First-principles data

Formula & Space group & Functional & Electrons per atom (filled shells, Ti 3d) & Band centre from the Fermi level (filled shells, Ti 3d) [eV] & Electrons per atom (filled shells, Ge 4s) & Band centre from the Fermi level (filled shells, Ge 4s) [eV] & Electrons per atom (filled shells, Ge 4p) & Band centre from the Fermi level (filled shells, Ge 4p) [eV] \\
\hline
Ti3Ge & Pm-3m & r²SCAN & 3.0 & -1.42 & 1.4 & -9.43 & 3.4 & -3.41 \\